## Sc2PtGa [#123]
LDA results
conventional cell volume: 68.61 Å³
number of atoms in the cell: 4

## magnesium niobate [#18]
PBEsol results
conventional cell volume (Z = 4): 405.1 Å³

## SnGe5Si2 [Pmm2]
PET-OMat-S (machine-learned potential) results
conventional cell volume: 194.5 Å³
number of formula units Z: 1

## RbClO3 [R3m]
rVV10 results
conventional cell volume (hexagonal axes, Z = 3): 255.8 Å³
volume per atom: 17.05 Å³

## MgLaPd2Si [#119]
LDA results
conventional cell volume (Z = 2): 188.4 Å³

## SrRuNiO6 [#149]
HSE06 results
conventional cell volume: 115.6 Å³
number of atoms in the cell: 9

## Ti2VAu [P42/mmc]
PBEsol results
conventional cell volume: 121.9 Å³
number of formula units Z: 2
volume per atom: 15.24 Å³

## Mo2AlSi3 [P4mm]
r2SCAN results
conventional cell volume: 82.74 Å³
number of atoms in the cell: 6
volume per atom: 13.79 Å³